Calculated properties

Crystal	Space group	System	Method	Remark	Result
CoAl/BP(110) Schottky junction	-	-	r2SCAN	-	areal energy density of the interface 2.13 J/m²
Rb3La3PaS8	R-3m	-	r²SCAN+rVV10	-	CBM effective mass 1.20 m_0
InSnBSe5	C2/m, no. 12	-	r²SCAN+rVV10	-	magnetic moment per atom 0.0 μB/atom
Li2FeTeO6	P1	-	r²SCAN+U	-	EFG V_zz (Fe) 0.89 ×10²¹ V/m²; electric field gradient asymmetry η at the iron nucleus 0.81; EFG V_zz (Te) -12.2 ×10²¹ V/m²; electric field gradient asymmetry η at the tellurium nucleus 0.08
SrMg11Al	C2/m, no. 12	-	r2SCAN	-	Fermi-level DOS projected onto Sr 4d orbitals (per eV per Sr atom) 0.95; Fermi-level DOS projected onto Al 3p orbitals (per eV per Al atom) 0.44
Au3TaTe4	P-43m	-	r²SCAN+rVV10	-	hull distance 8 meV/atom; cohesive energy of the solid 3.92 eV per atom; crystallographic density D_x 8.88 g/cm³; DFT+SOC formation energy -0.191 eV per atom
2H-MoS2	P63/mmc	interstitial Mo, in the growth that favours it most	r²SCAN+rVV10 with HSE06 band edges	further charges may be stable	energy of formation for net charge +3 with the electron chemical potential at the VBM 2.09 eV; energy of formation for net charge +2 with the electron chemical potential at the VBM 2.37 eV; energy of formation for net charge +1 with the electron chemical potential at the VBM 3.02 eV; energy of formation for net charge 0 with the electron chemical potential at the VBM 4.19 eV; energy of formation for net charge -1 with the electron chemical potential at the VBM 5.23 eV; energy of formation for net charge -2 with the electron chemical potential at the VBM 6.63 eV
Mg3PtN	Pm-3m, no. 221	-	r2SCAN	-	ε_1 at 633 nm 12; ε″(633 nm) 6.4